{"compound": "Sc4OsCl4", "space_group": "C2/c", "system": "at 300 K", "method": "r2SCAN meta-GGA", "median speed of heat-carrying phonons along the highest-κ direction [km s⁻¹]": 2.3, "median heat-carrier lifetime in the most thermally conductive direction [ps]": 6.4}
{"compound": "1T-TiTe2", "system": "at 600 K", "method": "r²SCAN+rVV10", "median speed of heat-carrying phonons along the highest-κ direction [km s⁻¹]": 1.7, "median heat-carrier lifetime in the most thermally conductive direction [ps]": 8.3}
{"compound": "PdSeO3", "space_group": "Pnma", "system": "at 600 K", "method": "r2SCAN meta-GGA", "median heat-carrier speed in the least thermally conductive direction [km s⁻¹]": 1.4, "median lifetime of heat-carrying phonons along the direction of lowest thermal conductivity [ps]": 7.0}
{"compound": "berlinite (AlPO4)", "system": "at 300 K", "method": "r2SCAN meta-GGA", "median speed of heat-carrying phonons along the highest-κ direction [km s⁻¹]": 2.7}
{"compound": "PdSO3", "space_group": "P21/m", "system": "at 600 K", "method": "r²SCAN+rVV10", "v_median of heat-carrying phonons [km s⁻¹]": 3.4}
{"compound": "Sc2OSe2", "space_group": "C2/m", "system": "at 300 K", "method": "r2SCAN meta-GGA", "median heat-carrier speed in the least thermally conductive direction [km s⁻¹]": 2.1, "median lifetime of heat-carrying phonons along the direction of lowest thermal conductivity [ps]": 20}
{"compound": "Ca2Ge7O16", "space_group": "P-4b2", "system": "at 300 K", "method": "r2SCAN meta-GGA", "median heat-carrier speed in the least thermally conductive direction [km s⁻¹]": 1.4, "median lifetime of heat-carrying phonons along the direction of lowest thermal conductivity [ps]": 5.3}
{"compound": "Cu2NiSiO5", "space_group": "C2/m", "system": "at 600 K", "method": "r²SCAN+U", "median speed of heat-carrying phonons along the highest-κ direction [km s⁻¹]": 3.1, "median heat-carrier lifetime in the most thermally conductive direction [ps]": 5.1}
{"compound": "BPS4", "space_group": "I222", "system": "at 300 K", "method": "r²SCAN+rVV10", "median speed of heat-carrying phonons along the highest-κ direction [km s⁻¹]": 6.9, "median heat-carrier lifetime in the most thermally conductive direction [ps]": 4.1}
{"compound": "ZrS", "space_group": "P4/nmm", "system": "at 300 K", "method": "r2SCAN meta-GGA", "median speed of heat-carrying phonons along the highest-κ direction [km s⁻¹]": 2.5, "median heat-carrier lifetime in the most thermally conductive direction [ps]": 3.5}
{"compound": "AgScW2O8", "space_group": "C2/c", "system": "at 600 K", "method": "r2SCAN meta-GGA", "median heat-carrier speed in the least thermally conductive direction [km s⁻¹]": 1.8, "median lifetime of heat-carrying phonons along the direction of lowest thermal conductivity [ps]": 4.4}
{"compound": "BiMg2IrO8", "space_group": "Cmmm", "system": "at 300 K", "method": "r2SCAN meta-GGA", "median speed of heat-carrying phonons along the highest-κ direction [km s⁻¹]": 3.1, "median heat-carrier lifetime in the most thermally conductive direction [ps]": 16}
{"compound": "CaLaO(BO3)", "space_group": "Pnma", "system": "at 300 K", "method": "r2SCAN meta-GGA", "v_median of heat-carrying phonons [km s⁻¹]": 2.5}
{"compound": "shirokshinite (KNaMg2Si4O10F2)", "system": "at 300 K", "method": "r2SCAN meta-GGA", "median speed of heat-carrying phonons along the highest-κ direction [km s⁻¹]": 3.5, "median heat-carrier lifetime in the most thermally conductive direction [ps]": 2.2}
{"compound": "KAlH4P4O14", "space_group": "P-1", "system": "at 300 K", "method": "r²SCAN+rVV10", "median heat-carrier speed in the least thermally conductive direction [km s⁻¹]": 1.7}
{"compound": "Ba2MgBiAs", "space_group": "Cmc2_1", "system": "at 600 K", "method": "r²SCAN+rVV10", "median speed of heat-carrying phonons along the highest-κ direction [km s⁻¹]": 1.3, "median heat-carrier lifetime in the most thermally conductive direction [ps]": 7.5}
{"compound": "Ba2SrAl2As4", "space_group": "C2/m", "system": "at 600 K", "method": "r²SCAN+rVV10", "median speed of heat-carrying phonons along the highest-κ direction [km s⁻¹]": 1.4, "median heat-carrier lifetime in the most thermally conductive direction [ps]": 4.2}
{"compound": "La4O4S3", "space_group": "Amm2", "system": "at 600 K", "method": "r2SCAN meta-GGA", "median speed of heat-carrying phonons along the highest-κ direction [km s⁻¹]": 1.9, "median heat-carrier lifetime in the most thermally conductive direction [ps]": 4.4}
{"compound": "1T'-MoTe2", "system": "at 300 K", "method": "r²SCAN+rVV10", "median speed of heat-carrying phonons along the highest-κ direction [km s⁻¹]": 2.2, "median heat-carrier lifetime in the most thermally conductive direction [ps]": 25}
{"compound": "TiS3", "space_group": "P2_1/m", "system": "at 600 K", "method": "r²SCAN+rVV10", "median heat-carrier speed in the least thermally conductive direction [km s⁻¹]": 2.3, "median lifetime of heat-carrying phonons along the direction of lowest thermal conductivity [ps]": 23}
{"compound": "TiGeO4", "space_group": "Cmmm", "system": "at 300 K", "method": "r2SCAN meta-GGA", "median heat-carrier speed in the least thermally conductive direction [km s⁻¹]": 3.3, "median lifetime of heat-carrying phonons along the direction of lowest thermal conductivity [ps]": 7.2}
{"compound": "SrMnTeO6", "space_group": "P312", "system": "at 600 K", "method": "r²SCAN+U", "median heat-carrier speed in the least thermally conductive direction [km s⁻¹]": 1.9, "median lifetime of heat-carrying phonons along the direction of lowest thermal conductivity [ps]": 6.7}
{"compound": "SrSiO3", "space_group": "Pna2_1", "system": "at 300 K", "method": "r2SCAN meta-GGA", "median speed of heat-carrying phonons along the highest-κ direction [km s⁻¹]": 2.6, "median heat-carrier lifetime in the most thermally conductive direction [ps]": 9.2}
{"compound": "CaH2P2O7", "space_group": "C2/c", "system": "at 600 K", "method": "r2SCAN meta-GGA", "v_median of heat-carrying phonons [km s⁻¹]": 3.3, "median relaxation time of heat-carrying phonons [ps]": 3.6}